Computed values

Crystal & Space group & Case & Method & Remark & Result \\
\hline
MoO$_{3}$ & P6$_{3}$/m, #176 & Cl$_{O}$, site 6h at 0.01 0.28 0.25 & HSE06 & further charges may be stable & charge-state transition level (+1/0) referenced to the VBM 2.68 eV; donor ionization energy (+1/0) 1.64 eV \\
AgZrTiS$_{4}$ & Imm2, #44 & - & HSE06 & - & calculated electronic band gap 0.36 eV \\
MgCoZn & Imma & - & r2SCAN & - & elastic constant C$_{44}$ 65.0 GPa; elastic constant C$_{55}$ 59.4 GPa; elastic constant C$_{66}$ 42.2 GPa \\
Na$_{8}$Tl$_{7}$Ni$_{8}$SbF$_{48}$ (0001) & P3, #143 & - & r2SCAN & - & surface energy per unit area 0.27 J/m² \\
ScCo$_{4}$Zn & F$\bar{4}$3m, #216 & +1.5% uniaxial strain along [111] & PBEsol & - & mean atomic volume 12.4 Å^3/atom \\
high-temperature clinopyroxene LiCrSi$_{2}$O$_{6}$ & - & - & r²SCAN+U & - & incompressibility 136 GPa \\
Ba$_{3}$AgSi$_{2}$O$_{8}$ & C2/m, #12 & - & r2SCAN & - & conduction-band effective mass 4.90 m₀ \\
La$_{2}$Ni$_{4}$CuGa$_{3}$ & P$\bar{4}$m2, #115 & - & r2SCAN & - & density of states at the Fermi level 0.68 per eV per atom \\